Computed values

SrSn$_3$Cl$_8$ (strontium tin chloride) [Pm$\bar{3}$m]
functional: r2SCAN+rVV10
distance to the convex hull: 59 meV per atom
atomization energy per atom: 3.49 eV per atom
crystallographic density D$_x$: 3.70 g/cm³
formation energy per atom including spin-orbit coupling: -1.583 eV per atom

V$_2$B$_3$ (vanadium boride) [Cmcm]
functional: r2SCAN
crystallographic density D$_x$: 5.42 g/cm³
energy relative to competing phases: 2 meV per atom
atomization energy per atom: 6.43 eV per atom
density of states at the Fermi level: 0.39 per eV per atom

FeCo$_3$Ga$_2$ intermetallic [P4/mmm]
functional: r2SCAN
net spin moment: 0.86 μ_B/atom

Ba$_2$ReO$_5$ (barium rhenium oxide) [Pnma], (001) surface, Ba termination above O
functional: r2SCAN
remark: The ionisation energy lies outside the usual range, so it may be wrong
surface energy γ: 0.41 J/m²